DFT results

Q: What does DFT (PBEsol) give for InGaAsSb [Pmm2]?
A: The unit cell volume is 113.6 Å³ and the number of formula units Z is 1.

Task: estimate the r2SCAN meta-GGA result for CoMn6Ni [P4/mmm, no. 123].
Answer: unit cell volume (Z = 1) 101.8 Å³

Task: estimate the DFT (PBE) result for MgZnSb [Pnma].
Answer: unit cell volume (Z = 4) 272.8 Å³

Q: What does r2SCAN meta-GGA give for EuNb8O14 [Pbam, no. 55]?
A: The unit cell volume (46 atoms) is 564.4 Å³ and the volume per atom is 12.27 Å³.

Task: estimate the optB88-vdW result for BiS4SbSn [I-4m2, no. 119].
Answer: unit cell volume 373.8 Å³ and number of formula units Z 2

Q: What does r²SCAN+rVV10 give for boron nitride [P-6m2, no. 187]?
A: The unit cell volume (Z = 2) is 35.23 Å³.

Q: What does DFT (PBE) give for LaOPZn [P4/nmm, no. 129]?
A: The unit cell volume (8 atoms) is 146.6 Å³.

Q: What does PBE+D3(BJ) give for Hf3Se2Te4 [P3m1, no. 156]?
A: The unit cell volume is 244.5 Å³, the number of atoms in the cell is 9 and the volume per atom is 27.17 Å³.

Q: What does rVV10 give for C10H6Br2AuI4N2 [P-1, no. 2]?
A: The unit cell volume is 449.2 Å³ and the number of formula units Z is 1.

Q: What does r2SCAN meta-GGA give for Ru2W [Fd-3m, no. 227]?
A: The unit cell volume (24 atoms) is 351.2 Å³.

Task: estimate the SevenNet-l3i5 (machine-learned potential) result for HgPbS4SnZn [Pmm2, no. 25].
Answer: unit cell volume (Z = 1) 187.4 Å³

Task: estimate the r2SCAN meta-GGA result for Rh7Si [Fm-3m, no. 225].
Answer: unit cell volume 432.0 Å³ and number of formula units Z 4

Q: What does r2SCAN meta-GGA give for OZr2 [Pnnm, no. 58]?
A: The unit cell volume (Z = 2) is 95.28 Å³.

Q: What does r2SCAN meta-GGA give for beta-zirconium monosilicide?
A: The unit cell volume (8 atoms) is 140.9 Å³.

Q: What does r2SCAN meta-GGA give for aluminum tantalate [I41md, no. 109]?
A: The unit cell volume is 247.8 Å³ and the number of formula units Z is 4.

Task: estimate the SCAN+rVV10 result for As2SSe2 [C2/m, no. 12].
Answer: unit cell volume (10 atoms) 221.1 Å³